Calculated properties

Calculations on ZnSiAsP (space group I212121) with HSE06 yield a calculated min. direct gap of 1.86 eV. With HSE06, we obtain for Sr2CaV2O8 (space group R-3m) a calculated min. direct gap of 5.46 eV and a calculated E_g (with SOC) of 5.24 eV.